## Mo3Cu (Cmmm)
r2SCAN+rVV10 results
E_form: 0.16 eV per atom

## Sr3GeP4 (Pnma)
r2SCAN+rVV10 results
electron effective mass along b: 0.15 m₀
effective mass of electrons along the crystallographic a axis: 3.3 m₀
electron effective mass along c: 5.0 m₀